{"compound": "ZnNi2MnO6", "space_group": "R3, No. 146", "method": "r2SCAN+U", "largest atomic moment [μB]": 2.63, "magnetisation [T]": 0.00, "lead of parallel spins over the best other order [meV per magnetic atom]": -28}